{"compound": "Co3Ru", "space_group": "P-6m2, hexagonal", "method": "r²SCAN", "isochoric specific heat at 298 K [J/(g K)]": 0.334}
{"compound": "Zr2Ni2GaBi", "space_group": "I-42d, tetragonal", "method": "r²SCAN", "isochoric specific heat at 298 K [J/(g K)]": 0.244}
{"compound": "LiOH", "space_group": "P4/nmm", "method": "r2SCAN+rVV10", "isochoric specific heat at 298 K [J/(g K)]": 1.98}
{"compound": "MnPO4·H2O", "space_group": "C2/c", "method": "r2SCAN+U", "isochoric specific heat at 298 K [J/(g K)]": 0.757}
{"compound": "Zr3SnO8", "space_group": "P-43m, cubic", "method": "r²SCAN", "isochoric specific heat at 298 K [J/(g K)]": 0.433}
{"compound": "beta-SrCN2", "method": "r²SCAN", "isochoric specific heat at 298 K [J/(g K)]": 0.547}
{"compound": "KCr(C2O4)2·2H2O", "space_group": "C2/m, monoclinic", "method": "r2SCAN+U", "isochoric specific heat at 298 K [J/(g K)]": 0.888}
{"compound": "LiErSe2", "space_group": "R-3m", "method": "r²SCAN", "isochoric specific heat at 298 K [J/(g K)]": 0.288}
{"compound": "RbGeBr3", "space_group": "Pna21", "method": "r2SCAN+rVV10", "isochoric specific heat at 298 K [J/(g K)]": 0.307}
{"compound": "SD-Li2PO2N", "method": "r²SCAN", "isochoric specific heat at 298 K [J/(g K)]": 1.02}
{"compound": "TlInS2", "space_group": "R-3m, rhombohedral", "method": "r²SCAN", "isochoric specific heat at 298 K [J/(g K)]": 0.247}
{"compound": "Cd2FeGeO4", "space_group": "P1, triclinic", "method": "r2SCAN+U", "isochoric specific heat at 298 K [J/(g K)]": 0.396}
{"compound": "Mg2Al2Se4S", "space_group": "P-3m1, trigonal", "method": "r2SCAN+rVV10", "isochoric specific heat at 298 K [J/(g K)]": 0.451}
{"compound": "Rb3AsSe4", "space_group": "Pnma", "method": "r2SCAN+rVV10", "isochoric specific heat at 298 K [J/(g K)]": 0.298}
{"compound": "SrAs2S4", "space_group": "P1", "method": "r2SCAN+rVV10", "isochoric specific heat at 298 K [J/(g K)]": 0.438}
{"compound": "Zn2GaO2N", "space_group": "Cmc21", "method": "r²SCAN", "isochoric specific heat at 298 K [J/(g K)]": 0.467}